Within r²SCAN, Ca3CdO4 (Pmmm) ((001) in-plane biaxial strain of -0.5%) is found to have a largest O–ligand distance in the first coordination shell of 2.397 Å and a perpendicular strain ε⊥ along the (001) normal of 0.337 %.
Within GGA-PBEsol, titania (TiO2) (Pna21) (uniaxially strained by -2% along [010]) is found to have a largest O–ligand distance in the first coordination shell of 1.803 Å and an average transverse strain of 0.871 %.